Calculated properties

Sr5Si3 on diamond(001) | r2SCAN with HSE06 band edges (remark: this method failed its lab check) | electron barrier: 4.04 eV | hole barrier: 1.25 eV
Im-3m Fe(110) on F-43m GaAs(110) | r2SCAN+rVV10 with HSE06 band edges (remark: this method failed a lab check: a barrier's change between two metals on one substrate) | electron barrier: 0.542 eV | hole barrier: 0.764 eV; vs experiment: Fe on GaAs: Schottky barrier for electrons = 0.84 eV (300 K, n-type, highest reported value), Schottky barrier for holes = 0.6 eV (single crystal, (100) face, p-type, I-V)
Ti (0001) [P63/mmc]/CuGaS2 (110) [I-42d], coincidence cell 2 | r2SCAN+rVV10 with HSE06 band edges (remark: this method failed a lab check: a barrier's change between two metals on one substrate) | electron barrier: 0.635 eV | hole barrier: 1.55 eV
La2Ni3 on a H-terminated diamond (111) substrate | r2SCAN with HSE06 band edges (remark: this method failed its lab check) | electron barrier: 3.31 eV | hole barrier: 1.99 eV
film of Rh (001) on polar orthorhombic hafnia-type ZrO2 (100) | r2SCAN+rVV10 with HSE06 band edges | electron barrier: 2.02 eV
NbZn3 on a 4H-SiC (0001) substrate | r2SCAN with HSE06 band edges (remark: this method failed its lab check) | electron barrier: 1.17 eV | hole barrier: 1.97 eV
film of TiAl (101) on CaF2 (110) | r2SCAN+rVV10 with HSE06 band edges | electron barrier: 2.76 eV
ML WSSe (S side down)/Nb (100) interface | r2SCAN+rVV10 with HSE06 band edges (remark: the sheet didn't stay whole; this method failed a lab check: a barrier's change between two contacts, against spectra) | electron barrier: 0.771 eV | hole barrier: 1.159 eV
Zn(0001) on BN(110) (zinc blende structure) | r2SCAN+rVV10 with HSE06 band edges | electron barrier: 1.82 eV
Ta (100) [Im-3m]/MgO (100) [Fm-3m] | r2SCAN+rVV10 with HSE06 band edges (remark: this method failed a lab check: a barrier's change between two metals on one substrate) | electron barrier: 1.90 eV | hole barrier: 4.80 eV
Cmcm Zr3AlN(001) on I41/amd ScPO4(100) | r2SCAN+rVV10 with HSE06 band edges (remark: this method failed a lab check: a barrier's change between two metals on one substrate) | electron barrier: 1.63 eV | hole barrier: 5.08 eV
LiPb (10-11) [R-3m]/CaO2 (001) [I4/mmm] | r2SCAN+rVV10 with HSE06 band edges (remark: this method failed a lab check: a barrier's change between two metals on one substrate) | electron barrier: 1.16 eV | hole barrier: 3.95 eV
CoGa3 on AlN(0001) | r2SCAN with HSE06 band edges (remark: this method failed its lab check) | electron barrier: 2.85 eV | hole barrier: 2.76 eV
Nb5Si3 on Si(001), with segregated H | r2SCAN with HSE06 band edges (remark: this method failed its lab check) | electron barrier: 0.38 eV | hole barrier: 0.73 eV
ML WSSe (Se side down)/HfTe2 interface | r2SCAN+rVV10 with HSE06 band edges (remark: this method failed a lab check: a barrier's change between two contacts, against spectra) | electron barrier: 1.52 eV | hole barrier: 0.407 eV
PtCoO2 (01-12) [R-3m]/HfO2 (110) [Fm-3m] | r2SCAN+rVV10 with HSE06 band edges (remark: this method failed a lab check: a barrier's change between two metals on one substrate) | electron barrier: 2.81 eV | hole barrier: 2.62 eV
Nb2Se (001) [C2/m]/BeO (10-10) [P63mc] | r2SCAN+rVV10 with HSE06 band edges (remark: this method failed a lab check: a barrier's change between two metals on one substrate) | electron barrier: 4.88 eV | hole barrier: 4.71 eV
Ru2Si on AlGaSb2(110) | r2SCAN with HSE06 band edges (remark: this method failed a lab check: a barrier's change between two contacts on one III–V crystal; this method failed a lab check: a barrier's change between two nitrides or other such compounds on Si or Ge) | electron barrier: 0.42 eV | hole barrier: 0.43 eV
amorphous Ga0.8Hf0.2O1.37N0.15/GaN | r2SCAN with hybrid band edges (remark: a learned potential made the glass; this method failed a lab check: barrier for electrons) | electron barrier: 0.604 eV
film of Tl (0001) on α-cristobalite-type SiO2 (001) | r2SCAN+rVV10 with HSE06 band edges | electron barrier: 3.07 eV
the interface of Mo(110) on 4H-SiC(0001) | HSE06 (remark: the cell has a built-in field; an idealized interface; the same calculation in r2SCAN failed its lab check on Si and Ge) | electron barrier: 1.95 eV | hole barrier: 1.19 eV
Pmmn Cu3Sn(100) on Pmc21 ScAlN2(010) [wurtzite (10-10)] | r2SCAN+rVV10 with HSE06 band edges (remark: this method failed a lab check: a barrier's change between two metals on one substrate) | electron barrier: 2.04 eV | hole barrier: 2.16 eV
Cu (100) [Fm-3m]/Bi2SiO5 (100) [Cmc21] | r2SCAN+rVV10 with HSE06 band edges (remark: this method failed a lab check: a barrier's change between two metals on one substrate) | electron barrier: 0.936 eV | hole barrier: 2.80 eV
Ta2C (10-10) [P-3m1]/CdO (100) [Fm-3m] | r2SCAN+rVV10 with HSE06 band edges (remark: this method failed a lab check: a barrier's change between two metals on one substrate) | electron barrier: -1.28 eV | hole barrier: 2.16 eV
TiN (100) [Fm-3m]/Lu2SiO5 (20-1) [C2/c] | r2SCAN+rVV10 with HSE06 band edges (remark: this method failed a lab check: a barrier's change between two metals on one substrate) | electron barrier: 1.79 eV | hole barrier: 4.72 eV
IrO2 (100) [P42/mnm]/CaTiO3 (001) [Pnma] | r2SCAN+rVV10 with HSE06 band edges (remark: this method failed a lab check: a barrier's change between two metals on one substrate) | electron barrier: 1.11 eV | hole barrier: 2.82 eV
WC (10-10) [P-6m2]/Ag3PS4 (010) [Pmn21], coincidence cell 2 | r2SCAN+rVV10 with HSE06 band edges (remark: this method failed a lab check: a barrier's change between two metals on one substrate) | electron barrier: 1.19 eV | hole barrier: 1.10 eV
RuAl on a ZnSe (001) substrate | r2SCAN with HSE06 band edges (remark: this method failed a lab check: a barrier's change between two contacts on one III–V crystal; this method failed a lab check: a barrier's change between two nitrides or other such compounds on Si or Ge) | electron barrier: 1.10 eV | hole barrier: 1.19 eV
MoSi2 (001) [I4/mmm]/ZrSe3 (001) [P21/m] | r2SCAN+rVV10 with HSE06 band edges (remark: this method failed a lab check: a barrier's change between two metals on one substrate) | electron barrier: 0.14 eV | hole barrier: 0.81 eV
Nb3Se4 (10-10) [P63/m]/MgSb2O6 (001) [P42/mnm] | r2SCAN+rVV10 with HSE06 band edges (remark: this method failed a lab check: a barrier's change between two metals on one substrate) | electron barrier: 0.612 eV | hole barrier: 2.66 eV
film of Pb (111) on diamond-type C (111) | r2SCAN+rVV10 with HSE06 band edges | electron barrier: 3.80 eV
VN on BAs(110) | r2SCAN with HSE06 band edges (remark: this method failed a lab check: a barrier's change between two contacts on one III–V crystal; this method failed a lab check: a barrier's change between two nitrides or other such compounds on Si or Ge) | electron barrier: 1.55 eV | hole barrier: 0.21 eV